{"formula": "Pd3Al", "sg": "#221", "xc": "PBEsol+DMFT", "γ_el [mJ/(mol K²)]": 5.996}
{"formula": "Pt2Pd3Ni3", "sg": "Pmmm", "case": "on the lattice of Fe2Pd3Ni3", "xc": "PBEsol+DMFT", "γ_el [mJ/(mol K²)]": 53.064}
{"formula": "Mo3PtS4Te4", "sg": "#160", "xc": "PBEsol+DMFT", "γ_el [mJ/(mol K²)]": 6.79}
{"formula": "Ni4CdSb", "sg": "C2/m", "xc": "PBEsol+DMFT", "γ_el [mJ/(mol K²)]": 14.898}
{"formula": "Pd3S2", "sg": "#155", "xc": "PBEsol+DMFT", "γ_el [mJ/(mol K²)]": 4.870}
{"formula": "Ti2CN", "sg": "#58", "xc": "PBEsol+DMFT", "γ_el [mJ/(mol K²)]": 4.112}
{"formula": "Hf5Ni", "sg": "#10", "xc": "PBEsol+DMFT", "γ_el [mJ/(mol K²)]": 23.280}
{"formula": "Ta2Mo2C3", "sg": "C2/m", "xc": "PBEsol+DMFT", "γ_el [mJ/(mol K²)]": 7.308}
{"formula": "Y2Rh", "sg": "Fm-3m", "xc": "PBEsol+DMFT", "γ_el [mJ/(mol K²)]": 7.362}
{"formula": "AgCuO2", "sg": "#47", "xc": "PBEsol+DMFT", "γ_el [mJ/(mol K²)]": 8.844}
{"formula": "Ir4NiSi2", "sg": "#166", "case": "+1.5% biaxial strain in the (0001) plane", "xc": "PBEsol+DMFT", "γ_el [mJ/(mol K²)]": 11.158}
{"formula": "Hf2TaRu", "sg": "P4/mmm", "case": "(110) surface, 4.5 Å film", "xc": "PBEsol+DMFT", "γ_el [mJ/(mol K²)]": 9.176}